NaAlSiO$_{4}$ (Pc)
functional: r²SCAN+rVV10
unit-cell volume (14 atoms): 184.0 Å³

strontium dioxide (I4/mmm)
functional: BEEF-vdW
unit-cell volume (Z = 2): 88.74 Å³

SnPbSi (P3m1)
functional: PET-MAD-S 1.6 (machine-learned potential)
unit-cell volume: 189.4 Å³
number of atoms in the cell: 6

Li$_{2}$Pb$_{2}$S$_{3}$ (C2/m)
functional: r²SCAN+rVV10
unit-cell volume (14 atoms): 312.5 Å³

MnRh$_{6}$Zn$_{5}$ (Cmmm)
functional: r²SCAN
unit-cell volume: 320.4 Å³
number of formula units Z: 2
volume per atom: 13.35 Å³

Cd$_{2}$HgF$_{6}$ (Immm)
functional: PET-MAD-S 1.6 (machine-learned potential)
unit-cell volume: 241.3 Å³
number of atoms in the cell: 18
volume per atom: 13.40 Å³

Fe$_{4}$O$_{5}$ (Cmcm)
functional: PBEsol, at 300 K with vibrations, on the crystal relaxed again in that
unit-cell volume: 345.6 Å³
number of formula units Z: 4
volume per atom: 9.600 Å³

HfZr$_{3}$Ti$_{2}$N$_{6}$ (Cm)
functional: GGA-PBEsol
unit-cell volume (Z = 2): 262.8 Å³
volume per atom: 10.95 Å³

Sc$_{3}$CuSi$_{2}$ (Pnma)
functional: r²SCAN+rVV10
unit-cell volume: 437.5 Å³
number of atoms in the cell: 24

Rb$_{2}$NpI$_{4}$Br$_{2}$ (C2/m)
functional: r²SCAN+rVV10
unit-cell volume (18 atoms): 737.3 Å³

In$_{2}$GaSb$_{3}$ (I$\bar{4}$m2)
functional: MACE-MPA-0 (machine-learned potential)
unit-cell volume: 407.0 Å³
number of formula units Z: 2

MgNi6As3P (P-6m2)
functional: r²SCAN
unit-cell volume: 141.7 Å³
number of formula units Z: 1
volume per atom: 12.88 Å³

Pd$_{2}$Ni$_{2}$GeSi (P4mm)
functional: MACE-MPA-0 (machine-learned potential)
unit-cell volume: 80.39 Å³
number of atoms in the cell: 6

Th$_{2}$Rh (I4/mcm)
functional: r²SCAN
unit-cell volume: 308.4 Å³
number of formula units Z: 4

CaGa$_{2}$C$_{2}$ (P2/m)
functional: GGA-PBE
unit-cell volume: 76.46 Å³
number of formula units Z: 1

MoReC$_{2}$Se$_{2}$ (P2/m)
functional: GGA-PBE
unit-cell volume (6 atoms): 95.10 Å³
volume per atom: 15.85 Å³

ScPd6Ga2 (C2/m)
functional: r²SCAN
unit-cell volume (18 atoms): 275.8 Å³

BeCd3Se2Te2 (C2)
functional: r²SCAN
unit-cell volume: 453.2 Å³
number of atoms in the cell: 16

CsZn2BO3Cl2 (R32)
functional: r²SCAN
unit-cell volume (hexagonal axes, 27 atoms): 624.4 Å³
volume per atom: 23.13 Å³

Ta3Mo4Cr (P4/mmm)
functional: r²SCAN
unit-cell volume (8 atoms): 127.4 Å³
volume per atom: 15.93 Å³

K3RhClF5 (Cm)
functional: r²SCAN+SOC
unit-cell volume: 422.1 Å³
number of formula units Z: 2

Tl2Te5 (I4/m)
functional: GGA-PBE
unit-cell volume: 528.0 Å³
number of atoms in the cell: 14

Pb$_{2}$Cd$_{2}$SeTe$_{3}$ (Pmm2)
functional: GGA-PBEsol
unit-cell volume: 231.6 Å³
number of atoms in the cell: 8
volume per atom: 28.94 Å³

Na$_{3}$H$_{6}$TaO$_{7}$ (R3)
functional: MACE-MPA-0 (machine-learned potential)
unit-cell volume (hexagonal axes): 530.4 Å³
number of formula units Z: 3
volume per atom: 10.40 Å³